Simulation summary

Cs2NaMnCl6 in P4/mmm by r2SCAN+U+rVV10 → volume of the conventional unit cell 273.5 Å³, number of formula units Z 1
trigonal Ga$_2$SbAs in P3m1 by PBE+D3(BJ) → volume of the conventional unit cell 103.3 Å³, number of formula units Z 1